[ensemble Monte Carlo (on r²SCAN's valleys corrected by HSE06)] luzonite-type InGa3P4 in P-43m: (v_peak − vd(2E_peak))/v_peak for electrons = 19 %, peak electron drift velocity = 1.35 10⁷ cm/s, field E at which electron vd reaches 90% of v_max = 10 kV/cm, MC-simulated electron mobility μn along the applied field = 2200 cm²/(V s), ensemble-averaged electron energy at a field strength of 100 kV/cm = 0.359 eV, electron ⟨v⟩ over the first 50 nm travelled at F = 100 kV/cm = 1.80 10⁷ cm/s